We ran HSE on Co2AgSb4 [R-3m] and found that its unit cell volume (hexagonal axes, 21 atoms) is 416.9 Å³.
We ran r²SCAN on Pa2Fe2Ge2C [C2/m] and found that its unit cell volume (Z = 2) is 228.9 Å³ and its volume per atom is 16.35 Å³.
When Cu3AuIn8 [Pm-3m] is calculated with GGA-PBEsol, the unit cell volume is 253.9 Å³ and the number of formula units Z is 1.
When delafossite CuInO2 [R-3m] is calculated with GGA-PBEsol, the unit cell volume (hexagonal axes) is 162.7 Å³, the number of formula units Z is 3 and the volume per atom is 13.56 Å³.
When YNi4Ga2Al [R-3m] is calculated with PET-OMat-S (machine-learned potential), the unit cell volume (hexagonal axes) is 347.0 Å³ and the number of atoms in the cell is 24.
We ran GGA-PBEsol on MgZn7S7Se [P3m1] and found that its unit cell volume is 319.4 Å³ and its number of formula units Z is 1.
We ran r²SCAN on YThC2As [Cmcm] and found that its unit cell volume is 383.8 Å³ and its number of formula units Z is 4.
When ZnSnO3 [C2/m] is calculated with PET-OMat-S (machine-learned potential), the unit cell volume is 255.8 Å³ and the number of formula units Z is 4.
We ran GGA-PBE on NiCO3 [R-3c] and found that its unit cell volume (hexagonal axes, Z = 6) is 277.2 Å³.
We ran SevenNet-0 (machine-learned potential) on BaMg2AgSi [I4mm] and found that its unit cell volume is 258.7 Å³ and its number of formula units Z is 2.
We ran MACE-MPA-0 (machine-learned potential) on InGaBi2 [P3m1] and found that its unit cell volume is 143.7 Å³, its number of atoms in the cell is 4 and its volume per atom is 35.92 Å³.
When Ga4Sb3As [P3m1] is calculated with GGA-PBE, the unit cell volume is 227.4 Å³ and the number of formula units Z is 1.
We ran HSE on Cs2WO4 [Pnma] and found that its unit cell volume is 686.0 Å³ and its number of atoms in the cell is 28.
When GeSi3C3Sn [P3m1] is calculated with PET-OMat-S (machine-learned potential), the unit cell volume is 113.9 Å³, the number of atoms in the cell is 8 and the volume per atom is 14.23 Å³.
We ran r2SCAN+rVV10 on LaSb3Se6 [P21/m] and found that its unit cell volume (20 atoms) is 578.8 Å³.
When LiBe2InTe4 [I-42m] is calculated with HSE, the unit cell volume is 432.6 Å³, the number of formula units Z is 2 and the volume per atom is 27.04 Å³.
When TiPd [Cmcm] is calculated with r²SCAN, the unit cell volume (8 atoms) is 126.2 Å³ and the volume per atom is 15.77 Å³.
We ran r2SCAN+rVV10 on Cs2CaYBr6 [P-6m2] and found that its unit cell volume (Z = 2) is 707.6 Å³ and its volume per atom is 35.38 Å³.
When Mg4CuGa [I422] is calculated with PET-OMAD-S (machine-learned potential), the unit cell volume (12 atoms) is 224.7 Å³.
When SnS2 [Fd-3m] is calculated with SevenNet-l3i5 (machine-learned potential), the unit cell volume is 1171 Å³ and the number of atoms in the cell is 48.
We ran r²SCAN on Zr3Ti2Rh3 [P63/mcm] and found that its unit cell volume is 284.5 Å³ and its number of atoms in the cell is 16.
When MgB4 [Pnma] is calculated with LAK, the unit cell volume (Z = 4) is 178.2 Å³.
When LuAlO3 [P63/mmc] is calculated with r²SCAN, the unit cell volume is 112.9 Å³ and the number of formula units Z is 2.
We ran r2SCAN+U on CoFeO3 [Pnma] and found that its unit cell volume is 178.2 Å³, its number of formula units Z is 4 and its volume per atom is 8.910 Å³.
When KAg(IO3)2 [P-1] is calculated with r²SCAN, the unit cell volume (10 atoms) is 208.5 Å³ and the volume per atom is 20.85 Å³.
We ran LDA on Ti2MoPd [Fm-3m] and found that its unit cell volume is 234.5 Å³ and its number of atoms in the cell is 16.
When NaY(CN2)2 [C2/m] is calculated with r²SCAN, the unit cell volume is 227.2 Å³ and the number of formula units Z is 2.
We ran GGA-PBEsol on Al3PAsSb [P3m1] and found that its unit cell volume (12 atoms) is 287.7 Å³ and its volume per atom is 23.97 Å³.
When YAlSe3 [Imma] is calculated with GGA-PBEsol, the unit cell volume is 458.6 Å³, the number of atoms in the cell is 20 and the volume per atom is 22.93 Å³.
We ran r²SCAN on TiCrH4 [R-3m] and found that its unit cell volume (hexagonal axes, 18 atoms) is 126.0 Å³.
We ran optB88-vdW on InGaTe2 [R3m] and found that its unit cell volume (hexagonal axes, 12 atoms) is 415.0 Å³.
When Ti2InC [P63/mmc] is calculated with r²SCAN, the unit cell volume (8 atoms) is 120.1 Å³ and the volume per atom is 15.01 Å³.